[vdW-DF-C09] BaIrRhO6 in P312, at 8 GPa: theoretical band-gap energy = 0.00 eV
[r2SCAN] MnNi₃Ge₂(2 0 1) surface in P2₁/m: surface energy = 1.37 J m-2
[HSE06] Sb₂Se₅ in Fdd2: theoretical band-gap energy = 1.61 eV
[r2SCAN] Cd2GeSe4 in I-42m, (101) surface, 21.0 Å film: surface energy = 0.27 J m-2
[r²SCAN+U+rVV10] Cs₃Ti₂Br₉ in Cmc2₁: specific heat cv at 298 K = 0.279 J/(g K)
[HSE06] LiTlPaS₄ in P2₁/m: theoretical SOC-corrected band gap = 0.00 eV
[r2SCAN] Pd₈Pt₂Te in C2/m: modulus of rigidity (G) = 39.4 GPa, Young's modulus = 110 GPa, transverse contraction ratio = 0.40, mass density = 13.3 g/cm³, bulk modulus = 186 GPa, A^U = 2.0
[r²SCAN+rVV10] LaBiS3 in P21/c: mean La Bader volume = 21.6 Å3, mean Bi Bader volume = 23.4 Å3, mean S Bader volume = 28.3 Å3